When tetragonal Ti<sub>2</sub>TaNbC<sub>4</sub> [P4/mmm, #123] is calculated with MACE-MPA-0 (machine-learned potential), the energy of formation is -0.78 eV/atom.

We ran r²SCAN+rVV10 on RbSiH3 [P21/m] and found that its energy of formation is -0.20 eV/atom.

We ran r²SCAN+rVV10 on Ba3Zr2Se3S4 [I4/mmm] and found that its energy of formation is -2.15 eV/atom.

When orthorhombic Tl<sub>2</sub>PtS<sub>2</sub> [Cmc2<sub>1</sub>, #36] is calculated with r²SCAN+rVV10, the energy of formation is -0.43 eV/atom.

When B3P2N [Imm2] is calculated with PET-OMAD-S (machine-learned potential), the energy of formation is -0.44 eV/atom.

When orthorhombic Sn<sub>2</sub>(PO<sub>4</sub>)I [Ama2, #40] is calculated with r²SCAN+rVV10, the energy of formation is -1.74 eV/atom.

When LiMn2As2 [I4/mmm] is calculated with r2SCAN meta-GGA, the energy of formation is -0.48 eV/atom.

We ran r²SCAN+rVV10 on orthorhombic SrSO<sub>4</sub> (strontium sulfate) [Cmcm, #63] and found that its energy of formation is -2.46 eV/atom. As measured, SrSO4 (Pnma) has a formation enthalpy of -1444.7 kJ/mol, or -2.4956 eV/atom (298 K).

We ran r2SCAN meta-GGA on skutterudite EuRu<sub>4</sub>Sb<sub>12</sub> and found that its energy of formation is -0.36 eV/atom.

We ran r²SCAN+rVV10 on cubic Cs<sub>2</sub>AgUCl<sub>6</sub> [Fm-3m, #225] and found that its energy of formation is -2.03 eV/atom.

When spinel mercury chromite is calculated with r²SCAN+rVV10, the energy of formation is -1.89 eV/atom.

When V2O3 [C2/m] is calculated with r²SCAN+U, the energy of formation is -2.30 eV/atom. Experimentally, V2O3 (R-3c) has a formation enthalpy of -1210 kJ/mol (298 K).

When hexagonal Ca<sub>2</sub>ReOs<sub>3</sub> [P6<sub>3</sub>/mmc, #194] is calculated with r2SCAN meta-GGA, the energy of formation is 0.08 eV/atom.

When D011 nickel trialuminide is calculated with DFT (PBE), the energy of formation is -0.41 eV/atom. As measured, it has a formation enthalpy of -150.7 kJ/mol (ε).

When monoclinic Be<sub>5</sub>Ge<sub>3</sub>Si<sub>2</sub>N<sub>10</sub> [Pm, #6] is calculated with DFT (PBE), the energy of formation is -0.82 eV/atom.

We ran r²SCAN+rVV10 on orthorhombic Rb<sub>2</sub>SnO<sub>3</sub> (rubidium stannate) [Cmcm, #63] and found that its energy of formation is -1.82 eV/atom.

We ran RPBE on IrRhAl2 [P4/mmm] (2 + 2 superlattice) and found that its energy of formation is -1.00 eV/atom.

We ran r²SCAN+U on monoclinic Be<sub>10</sub>Mn<sub>3</sub>O<sub>16</sub> [P2/m, #10] and found that its energy of formation is -2.59 eV/atom.

We ran r²SCAN0 on monoclinic Si<sub>2</sub>O<sub>3</sub>(SO<sub>4</sub>) [Cm, #8] and found that its energy of formation is -2.32 eV/atom.

We ran r2SCAN meta-GGA on La2ZnTiO6 [Fm-3m] and found that its energy of formation is -3.18 eV/atom.

When tetragonal NaGa<sub>2</sub> [P4/nmm, #129] is calculated with r2SCAN meta-GGA, the energy of formation is -0.13 eV/atom.

We ran r²SCAN+rVV10 on ThBe2Si2 [I4/mmm] and found that its energy of formation is -0.34 eV/atom.

When rhombohedral BiI3 [R-3] is calculated with HSE06+D3, the energy of formation is -0.47 eV/atom. Measurements on it find a formation enthalpy of -0.3905 eV/atom (298 K).

When VFe [Pm-3m] (no spin) is calculated with DFT (PBE), the energy of formation is -0.09 eV/atom.